DFT results

- Rb4N2Cl3 (C2/c): r²SCAN+rVV10 μ_N 0.15 μ_B
- CoCu$_{2}$Al$_{3}$ (P4/mmm): r2SCAN μ_Co 0.90 μ_B
- CaCuCl4 (P21/c): r²SCAN+U+rVV10 μ_Cu 0.61 μ_B
- KNiP3O9 (R3): r²SCAN+U μ_Ni 1.75 μ_B
- GdY$_{15}$O$_{24}$ (C2): r2SCAN μ_Gd 6.85 μ_B
- ScHfZrRh (P4mm): r2SCAN μ_Sc 0.21 μ_B, μ_Hf -0.03 μ_B, μ_Zr 0.22 μ_B, μ_Rh 0.03 μ_B
- Mn$_{6}$CoIr (Cmmm): r2SCAN μ_Co 1.67 μ_B, μ_Ir 0.27 μ_B
- Ti2Nb3Cu2 (C2/m): r2SCAN μ_Ti 0.57 μ_B, μ_Cu 0.04 μ_B
- CoMn$_{5}$(PO$_{4}$)$_{6}$ (P1): r²SCAN+U μ_Co 3.04 μ_B
- Zr$_{3}$Fe$_{2}$Ir (P4/mmm): r2SCAN μ_Fe 1.74 μ_B, μ_Ir -0.14 μ_B
- La$_{2}$CuRhO$_{6}$ (R$\bar{3}$): r2SCAN μ_Cu 0.80 μ_B, μ_Rh 0.37 μ_B, μ_O 0.12 μ_B
- Na$_{3}$Pu$_{2}$TaN$_{6}$ (C2/m): r2SCAN μ_Pu 3.00 μ_B
- Co$_{5}$GaB$_{2}$ (Immm): r2SCAN μ_Ga -0.03 μ_B, μ_B -0.09 μ_B
- Rb$_{3}$(O$_{2}$)F$_{2}$ (Immm): r2SCAN μ_O 0.32 μ_B
- Ni$_{6}$Pd$_{2}$Pt (P4$_{2}$/mnm): r2SCAN μ_Pd 0.27 μ_B, μ_Pt 0.31 μ_B
- KCr2TiO8 (C2/m): r²SCAN+U μ_Cr 0.40 μ_B, μ_Ti 0.19 μ_B